First-principles data

Compound  Space group  System  Method  Remark  Result
Au3Sn2Bi2  C2/m  -  r²SCAN+rVV10  -  theoretical band gap with SOC 0.00 eV
Sn₃(PO₄)₂  P2₁/c  -  DFT (r2SCAN)  -  K/μ 1.30; compressional wave velocity 2.80 km s⁻¹; vt 1.72 km s⁻¹; mean sound velocity vm 1.90 km s⁻¹; Debye temperature (ΘD) 219 K; lower limit of lattice thermal conductivity 0.52 W/m·K
CoBi₂O₆  P3̄1m  +0.8% uniaxial deformation along [0001]  r²SCAN+rVV10  -  total magnetic moment per atom 0.34 μ_B/atom
ordered Cs₀.₅Rb₀.₅H  P4/mmm  -1.2% biaxial strain parallel to (110)  AM05  -  average volume per atom 24.8 Å^3/atom
Y₄IrAl  F4̄3m  -  DFT (r2SCAN)  -  absorption cross section per unit volume of a small sphere in water from 400 to 700 nm 16 μm²/μm³; absorption cross section per unit volume of a small sphere in water from 700 to 1350 nm 6.1 μm²/μm³
Cu₂InBS₄  I4̄  -  r²SCAN + SOC  -  undoped electrical conductivity over relaxation time along the a axis at 900 K 0.0010 ×10¹⁸ per Ω m s; undoped electrical conductivity over relaxation time along the c axis at 900 K 0.00090 ×10¹⁸ per Ω m s
NbW₄Mo₅  P4/mmm  neutral V(Nb), supercell of 40 atoms  DFT-PBEsol  -  density of states within about 0.4 eV of the Fermi energy 0.627 states/eV per atom
SrCa₂Cl₆  P3̄1m  -  r²SCAN+rVV10  -  avg. Bader vol. (Sr) 19.3 Å^3; avg. Bader vol. (Ca) 13.0 Å^3; avg. Bader vol. (Cl) 35.4 Å^3
MgZrFe₄  F4̄3m  double counting: fixed, bands: r2scan, kelvin: 600  r²SCAN+DMFT at 600 K with a fixed double counting, paramagnetic  -  paramagnetic DMFT band gap 0.0 eV; largest dynamically screened local magnetic moment along a single axis in the paramagnetic phase (DMFT) 0.82 μB; largest instantaneous local magnetic moment along one axis from DMFT 1.93 μB
Nd3FeO6  Cmc21  at 300 K  r²SCAN+U  -  single-grain lattice thermal conductivity κl (a axis, 100 nm grain) 2.6 W/m·K; κL ∥ b (within one 100 nm grain) 2.3 W/m·K; lattice contribution to the thermal conductivity along c within one grain of size 100 nm 3.4 W/m·K
Rh4IrZn5  P4/mmm  -  DFT (r2SCAN)  -  unscreened Drude ħω_p 7.12 eV; smallest principal Drude plasma energy ħω_p 6.67 eV; energy of the lowest-lying plasmon 19.39 eV; plasmonic quality factor −ε1/ε2 at 633 nm 0.15; solar energy absorption of an opaque layer 34 %; visible light transmittance of a 10 nm film 35 %
La₈Rh₅Au  I4̄  -  DFT (r2SCAN)  -  C11 91.9 GPa; C12 41.1 GPa; C13 43.6 GPa; C33 92.8 GPa; C44 12.0 GPa; C66 10.1 GPa
R-3m RbTbSe2(0001) on R-3m Bi2GeTe4(0001)  -  -  r²SCAN+rVV10  -  work per unit area to separate the interface into two free surfaces 0.24 J m⁻²; shortest film–substrate distance 3.83 Å
SrCaAg  Pnma  -  DFT (r2SCAN)  -  magnitude of the Ca quadrupole coupling constant 0.751 MHz; max. NQR freq. (Ca) 0.158 MHz; electric field gradient (EFG) Vzz at silver nuclei -2.45 ×10²¹ V/m²; asymmetry parameter η of the Ag EFG tensor 0.71
NaCa₄(BO₃)₃  Ama2  free carriers (electrons)  HSE06 + SOC  -  Seebeck coefficient α for a doping density of 1e+18/cm³ at 900 K -562 uV/K; Seebeck coefficient α for a doping density of 1e+19/cm³ at 900 K -365 uV/K; Seebeck coefficient α for a doping density of 1e+20/cm³ at 900 K -179 uV/K
a-Y–Zr–La–Si–O–N (18.8 at.% Y, 10.8 at.% Zr, 7.6 at.% La, 2.8 at.% Si, 46.2 at.% O and 13.8 at.% N)  -  -  r²SCAN with HSE06's shift  a learned potential made the glass  theoretical Tauc-plot optical bandgap 3.671 eV; index of refraction (n) for 633 nm light 2.192